Calculated properties

| formula | space group | functional | remark | result |
|---|---|---|---|---|
| AuCu₅Br₆ | P3m1 | SevenNet-0 (machine-learned potential) | - | unit cell volume 289.2 Å³; number of atoms in the cell 12 |
| Sc3Cu2Au | P-3m1 | DFT-r2SCAN | - | unit cell volume 214.0 Å³; number of formula units Z 2 |
| Hf₃C₂N | I4/mmm | MS-PBEl | - | unit cell volume (Z = 2) 145.4 Å³ |
| SrInBi | Pnma | r²SCAN+rVV10 | - | unit cell volume 415.7 Å³; number of atoms in the cell 12 |
| W3SnS3Se5 | P3m1 | PBE+D3(BJ) | - | unit cell volume 240.5 Å³; number of atoms in the cell 12 |
| BaSrAuGe | R3m | optB88-vdW | - | unit cell volume (hexagonal axes, 12 atoms) 450.0 Å³ |
| CsTi₃InSn₄ | P6/mmm | r²SCAN+rVV10 | - | unit cell volume 225.8 Å³; number of formula units Z 1 |
| In₃GaTe₄ | P3m1 | HSE06+D3 | - | unit cell volume 257.3 Å³; number of formula units Z 1; volume per atom 32.16 Å³ |
| TiTa₂Si₆ | C222 | PET-MAD-S 1.6 (machine-learned potential) | - | unit cell volume 253.8 Å³; number of formula units Z 2; volume per atom 14.10 Å³ |
| gamma''-NbNi₃ | I4/mmm | DFT-HSE06 | - | unit cell volume 95.49 Å³; number of atoms in the cell 8; volume per atom 11.94 Å³ |
| Y₄HfNi₅ | P4/mmm | DFT-PBEsol | - | unit cell volume 178.7 Å³; number of formula units Z 1 |
| VBO₄ | I-4 | DFT-r2SCAN | - | unit cell volume 168.1 Å³; number of formula units Z 2 |
| L12 NbRh₃ | - | PBE+SOC | - | unit cell volume 59.12 Å³; number of atoms in the cell 4 |
| NiBeSi | F-43m | DFT-r2SCAN | - | unit cell volume 141.2 Å³; number of formula units Z 4 |
| body-centered cubic ruthenium | - | EAM (force field) | - | unit cell volume (2 atoms) 26.75 Å³ |
| CaCdZn₂O₄ | Amm2 | DFT-PBEsol | - | unit cell volume (16 atoms) 236.6 Å³ |
| Sr2Ag2In | C2/c | PET-MAD-S 1.6 (machine-learned potential) | - | unit cell volume 569.4 Å³; number of formula units Z 4 |
| Zn₄CdS₂Te₃ | Cm | DFT-r2SCAN | - | unit cell volume (20 atoms) 517.8 Å³ |
| Fe₂PdMn₅Co | Cm | DFT-PBEsol | doubtful | unit cell volume (Z = 2) 199.7 Å³; volume per atom 11.09 Å³ |
| Ca₂₀Si₈O₃₃(CO₃)₃ | P1 | DFT-r2SCAN | - | unit cell volume 970.9 Å³; number of formula units Z 1; volume per atom 13.30 Å³ |
| CdZnBr₄ | C2/m | PBE+D3(BJ) | - | unit cell volume (12 atoms) 325.2 Å³ |
| In₄P₂NSb | Pmm2 | DFT-PBEsol | - | unit cell volume 194.3 Å³; number of atoms in the cell 8 |
| δ-gallium selenide | - | r²SCAN+D3(BJ)-ATM | - | unit cell volume 396.1 Å³; number of formula units Z 8 |
| SnGe4Se5 | Immm | PET-OMat-S (machine-learned potential) | - | unit cell volume 475.8 Å³; number of formula units Z 2 |